Calculated properties

- CoMn2Si [F-43m]: SOGGA N(E) within ~0.2 eV of EF 0.768 states/eV per atom, mean Fermi velocity ⟨vF⟩ 1.378 10⁵ m/s, electron spin polarization in an energy window around EF 97.40 %, maximum local spin moment 2.483 μB
- calcium dioxide (CaO2) [Pna21], holes: r²SCAN + SOC (remark: The holes are so heavy that they may hop rather than move in bands, which the calculation assumes) 600 K Seebeck coefficient when doped to 1e+18 carriers per cubic centimeter 863 μV K⁻¹, 600 K Seebeck coefficient when doped to 1e+19 carriers per cubic centimeter 664 μV K⁻¹, 600 K Seebeck coefficient when doped to 1e+20 carriers per cubic centimeter 466 μV K⁻¹, 600 K Seebeck coefficient when doped to 1e+21 carriers per cubic centimeter 269 μV K⁻¹
- polar orthorhombic zirconium(IV) oxide, neutral O vacancy defect (Vac(O)), 4a position, fractional coordinates 0.23, 0.96, 0.75, oxygen-rich environment: DFT (r2SCAN) unrelaxed defect formation energy 6.43 eV, net magnetic moment change Δμ 0.0 μB
- Sc2Mg3Ni2 [Cmmm]: DFT (r2SCAN) Sc 3d PDOS at EF (states/eV/Sc atom) 0.65, Ni 3d PDOS at EF (states/eV/Ni atom) 0.33
- GeY2Zn [P21/m]: DFT (r2SCAN) (remark: metallic, and in good metals electrons carry most of the heat) B/G 1.54, speed of sound (longitudinal) 4.97 km/s, transverse speed of sound 2.93 km/s, mean sound velocity vm 3.25 km/s, characteristic Debye temperature Θ 338 K, minimal lattice thermal conductivity (k_min) 0.74 W/m·K
- F2NaO2V [P21]: DFT (r2SCAN) elastic tensor component C46 1.4 GPa
- germanium(II) sulfide (GeS) [Cmc21], (010) surface: r²SCAN+rVV10 surface energy per unit area 0.24 J/m^2
- NaAgCdCl4 [Imma]: hybrid DFT (HSE06) computed lowest direct bandgap 3.96 eV, computed band gap with SOC 3.89 eV
- (100) As2K3LaO8 surface [P21], K-terminated, with O beneath, from the bulk band edges: hybrid DFT (HSE06) E_vac − E_VBM 6.19 eV
- Al2Au4Gd3 [C2/m]: DFT (r2SCAN) magnitude of the spin contribution to the gadolinium magnetic moment in the presence of SOC 7.08 μB
- As2LaPd5 [Immm]: DFT (r2SCAN) As 4s PDOS per atom integrated over occupied states 1.5, band center ε_4s − EF of occupied As states -12.08 eV, As 4p PDOS per atom integrated over occupied states 3.5, band center ε_4p − EF of occupied As states -4.41 eV
- AgIrS2 [P21/m]: DFT (r2SCAN) energy above the convex hull 0.0 meV atom⁻¹, cohesive energy of the solid 4.37 eV per atom, ρ 7.71 g/cm^3, E_form (SOC) -0.396 eV per atom